{"formula": "tetragonal Sc4Pd3Ag", "sg": "P4/mmm", "xc": "r²SCAN", "mean Bader charge (Sc) [e]": 1.59, "mean Bader charge (Pd) [e]": -1.65, "mean Bader charge (Ag) [e]": -1.39}
{"formula": "orthorhombic calcium metavanadate", "sg": "C222", "xc": "r²SCAN", "mean Bader charge (Ca) [e]": 1.68, "mean Bader charge (V) [e]": 2.27, "mean Bader charge (O) [e]": -1.04}